Calculated properties

strontium orthostannate (P4_2/ncm), uniaxial strain ε = +1% along [001]
functional: DFT-PBEsol
average volume per atom: 14.9 A^3/atom

CeRb3Sc2Se6 (C2/m)
functional: r²SCAN+rVV10
average volume per atom: 29.1 A^3/atom